Simulation summary

LiAgTaNbO6 [R3]
functional: PW91
calculated smallest valence-to-conduction band gap at the same k-point: 2.089 eV